Simulation summary

Crystal  Symmetry  System  Theory  Remark  Result
BaPb2  No. 164  -  hybrid DFT (HSE06)  -  lowest optical phonon frequency at Γ (imaginary shown as negative) 74.27 cm⁻¹
W3Ru  Immm  on the lattice of V3Ru  DFT (r2SCAN)  -  lowest optical phonon frequency at Γ (imaginary shown as negative) 126.7 cm⁻¹
Nb3W2Mo2  No. 166  -  PET-OMAD-S (machine-learned potential)  -  lowest optical phonon frequency at Γ (imaginary shown as negative) 123.0 cm⁻¹
CuYGe  P63mc  on the lattice of CuYSn  PET-OMAD-S (machine-learned potential)  -  lowest optical phonon frequency at Γ (imaginary shown as negative) 70.00 cm⁻¹
In3Ga3S2Te4  No. 8  -  PET-MAD-S 1.6+D3(BJ) (machine-learned potential)  -  lowest optical phonon frequency at Γ (imaginary shown as negative) 36.83 cm⁻¹
magnesium metasilicate  No. 11  -  HSE06+D3  -  lowest optical phonon frequency at Γ (imaginary shown as negative) 109.7 cm⁻¹
Mg3La3PdAu2  P-62m  -  MACE-MPA-0 (machine-learned potential)  -  lowest optical phonon frequency at Γ (imaginary shown as negative) 56.96 cm⁻¹
ordered In0.75Ga0.25P  No. 156  -  PBEsol+D3(BJ)  -  lowest optical phonon frequency at Γ (imaginary shown as negative) 43.63 cm⁻¹
TaPd  No. 129  uniaxial strain ε = -1.6% along [100]  EAM (force field)  -  lowest optical phonon frequency at Γ (imaginary shown as negative) 112.5 cm⁻¹
ordered Sn0.25Si0.125Ge0.625  No. 8  biaxially strained by +3% in the (001) plane, cell otherwise fixed  PET-MAD-S 1.6 (machine-learned potential)  -  lowest optical phonon frequency at Γ (imaginary shown as negative) 56.74 cm⁻¹
Sn3InO  No. 221  +1% isotropic strain within the (001) plane  DFT (LDA)  -  lowest optical phonon frequency at Γ (imaginary shown as negative) -179.4 cm⁻¹
NaAgCdSiO4  No. 82  -  DFT-PBEsol  -  lowest optical phonon frequency at Γ (imaginary shown as negative) 42.52 cm⁻¹
BeCd2ZnSe4  No. 160  -  PET-MAD-S 1.6 (machine-learned potential)  -  lowest optical phonon frequency at Γ (imaginary shown as negative) 27.94 cm⁻¹
Sr2HfIrO6  No. 12  -  MACE-MPA-0 (machine-learned potential)  -  lowest optical phonon frequency at Γ (imaginary shown as negative) 55.28 cm⁻¹
AgSbAs2  No. 122  -  MACE-MPA-0 (machine-learned potential)  -  lowest optical phonon frequency at Γ (imaginary shown as negative) 39.27 cm⁻¹
ordered Mg0.2Cd0.2Zn0.6Se  No. 44  -  PET-MAD-S 1.6 (machine-learned potential)  -  lowest optical phonon frequency at Γ (imaginary shown as negative) 40.01 cm⁻¹; average lattice thermal conductivity at 300 K 7.952 W/(m K); mean phonon thermal conductivity κph at 300 K, excluding phonon-isotope scattering 8.293 W/(m K)
SrCd2O3  No. 65  in the SrCu2O3 lattice  DFT (r2SCAN)  -  lowest optical phonon frequency at Γ (imaginary shown as negative) -415.2 cm⁻¹
CdZn2S2Se  C222  +1.5% biaxial strain in the (001) plane  Stillinger-Weber (force field)  doubtful: it relaxed to a cell whose proportions differ from the given one's by over 8%  lowest optical phonon frequency at Γ (imaginary shown as negative) 62.70 cm⁻¹
MgLuAlO4  No. 74  uniaxial strain ε = -1% along [010]  DFT-PBEsol  -  lowest optical phonon frequency at Γ (imaginary shown as negative) 69.40 cm⁻¹; direction-averaged optical dielectric constant 3.630; long-wavelength refractive index n∞ averaged over polarisation directions 1.905
Ge2C3  C2/m  -  DFT-PBEsol  -  lowest optical phonon frequency at Γ (imaginary shown as negative) 33.47 cm⁻¹
Ce2N2S  No. 164  in the Ce2N2Se lattice  PET-OMat-S (machine-learned potential)  -  lowest optical phonon frequency at Γ (imaginary shown as negative) 103.9 cm⁻¹
HgHf2Ti  P4/mmm  -  DFT (LDA)  -  lowest optical phonon frequency at Γ (imaginary shown as negative) 82.50 cm⁻¹
TaRhNi4  No. 216  +1.5% isotropic strain within the (001) plane  DFT-PBEsol  -  lowest optical phonon frequency at Γ (imaginary shown as negative) 99.31 cm⁻¹
ordered Mg0.4Cd0.6S0.2Se0.8  No. 44  -  DFT (r2SCAN)  -  lowest optical phonon frequency at Γ (imaginary shown as negative) 35.82 cm⁻¹
Ti4MoWC4  Pm  -1.5% biaxial strain in the (001) plane  DFT-PBEsol  -  lowest optical phonon frequency at Γ (imaginary shown as negative) 134.9 cm⁻¹
La2AgAu  No. 160  -  DFT-PBEsol  -  lowest optical phonon frequency at Γ (imaginary shown as negative) 56.28 cm⁻¹
Na3ClF2  No. 164  -  B1WC  -  lowest optical phonon frequency at Γ (imaginary shown as negative) 104.8 cm⁻¹
ordered Mg0.5Hg0.5S0.25Te0.75  No. 25  -  DFT-PBEsol  -  lowest optical phonon frequency at Γ (imaginary shown as negative) 21.47 cm⁻¹
LaYSn2  P4/mmm  -  hybrid DFT (HSE06)  -  lowest optical phonon frequency at Γ (imaginary shown as negative) 51.81 cm⁻¹
Sc2ZrN3  No. 71  -  hybrid DFT (HSE06)  -  lowest optical phonon frequency at Γ (imaginary shown as negative) 217.8 cm⁻¹
ordered AlP0.8As0.2  No. 119  -  GFN1-xTB (tight binding)  -  lowest optical phonon frequency at Γ (imaginary shown as negative) 70.40 cm⁻¹
Ba2SH2  P-3m1  at 4.5 GPa  DFT (r2SCAN)  -  lowest optical phonon frequency at Γ (imaginary shown as negative) 80.00 cm⁻¹; direction-averaged optical dielectric constant 4.101; long-wavelength refractive index n∞ averaged over polarisation directions 2.025; optical anisotropy Δn (ne − no) 0.009